{"compound": "KNp(SO₄)₂", "space_group": "P-1", "method": "r²SCAN", "C44 [GPa]": 33.0, "C55 [GPa]": 34.5, "C66 [GPa]": 29.8, "C14 [GPa]": -9.6, "C15 [GPa]": 2.1, "C16 [GPa]": -3.2}
{"compound": "ZnGeF4", "space_group": "P-1", "method": "r²SCAN+rVV10", "C11 [GPa]": 62.9, "C12 [GPa]": 29.6, "C13 [GPa]": 11.7, "C22 [GPa]": 75.0, "C23 [GPa]": 21.1, "C33 [GPa]": 42.8}
{"compound": "Zr6Bi2Sb", "space_group": "P-62m", "method": "r²SCAN", "C11 [GPa]": 152, "C12 [GPa]": 99.1, "C13 [GPa]": 81.9, "C33 [GPa]": 142, "C44 [GPa]": 49.2}
{"compound": "calcium platinum fluoride (CaPtF₆)", "space_group": "R-3", "method": "r²SCAN", "C11 [GPa]": 30.8, "C12 [GPa]": 0.9, "C13 [GPa]": 19.5, "C33 [GPa]": 51.4, "C44 [GPa]": 30.0, "C14 [GPa]": -13.5}
{"compound": "IrSbAs", "space_group": "P21/c", "method": "r²SCAN", "C44 [GPa]": 88.5, "C55 [GPa]": 83.4, "C66 [GPa]": 111, "C15 [GPa]": 14.4, "C25 [GPa]": -19.6, "C35 [GPa]": -21.8}
{"compound": "ordered LaSb₀.₅P₀.₅", "space_group": "R-3m", "method": "r²SCAN+rVV10", "C11 [GPa]": 113, "C12 [GPa]": 35.9, "C13 [GPa]": 48.6, "C33 [GPa]": 105, "C44 [GPa]": 54.6, "C14 [GPa]": 17.8}
{"compound": "intermetallic Mg₂PdGa", "space_group": "P6₃/mmc", "method": "r²SCAN", "C11 [GPa]": 160, "C12 [GPa]": 78.6, "C13 [GPa]": 41.3, "C33 [GPa]": 109, "C44 [GPa]": 45.9}
{"compound": "Nd(ClO₄)₃", "space_group": "P6₃/m", "method": "r²SCAN", "C11 [GPa]": 37.1, "C12 [GPa]": 16.8, "C13 [GPa]": 29.1, "C33 [GPa]": 83.6, "C44 [GPa]": 25.4}
{"compound": "InGeF₅", "space_group": "C2/m", "method": "r²SCAN+rVV10", "C11 [GPa]": 25.9, "C12 [GPa]": 8.4, "C13 [GPa]": 26.2, "C22 [GPa]": 207, "C23 [GPa]": 25.6, "C33 [GPa]": 53.4}
{"compound": "thallium tungsten oxide (Tl₂WO₄)", "space_group": "P-3m1", "method": "r²SCAN", "remark": "elastically unstable", "C11 [GPa]": 29.3, "C12 [GPa]": 30.3, "C13 [GPa]": 21.4, "C33 [GPa]": 46.1, "C44 [GPa]": 1.9, "C14 [GPa]": 9.2}
{"compound": "intermetallic VIr₅", "space_group": "Cmmm", "method": "r²SCAN", "C11 [GPa]": 578, "C12 [GPa]": 246, "C13 [GPa]": 250, "C22 [GPa]": 588, "C23 [GPa]": 228, "C33 [GPa]": 582}
{"compound": "intermetallic ScGa₃Al₂", "space_group": "Cmmm", "method": "r²SCAN", "C11 [GPa]": 108, "C12 [GPa]": 67.3, "C13 [GPa]": 60.2, "C22 [GPa]": 120, "C23 [GPa]": 68.8, "C33 [GPa]": 122}
{"compound": "indium selenide (InSe₃)", "space_group": "P1", "method": "r²SCAN+rVV10", "C44 [GPa]": 17.3, "C55 [GPa]": 12.2, "C66 [GPa]": 10.6, "C14 [GPa]": 4.5, "C15 [GPa]": 3.0, "C16 [GPa]": -0.6}
{"compound": "La₄As₂PS", "space_group": "P2/m", "method": "r²SCAN+rVV10", "C11 [GPa]": 135, "C12 [GPa]": 41.1, "C13 [GPa]": 55.3, "C22 [GPa]": 136, "C23 [GPa]": 55.9, "C33 [GPa]": 120}
{"compound": "HfRh2Sn2", "space_group": "Pmmn", "method": "r²SCAN", "C11 [GPa]": 218, "C12 [GPa]": 103, "C13 [GPa]": 111, "C22 [GPa]": 225, "C23 [GPa]": 94.0, "C33 [GPa]": 216}
{"compound": "NbW3", "space_group": "Immm", "method": "r²SCAN", "C44 [GPa]": 151, "C55 [GPa]": 110, "C66 [GPa]": 114}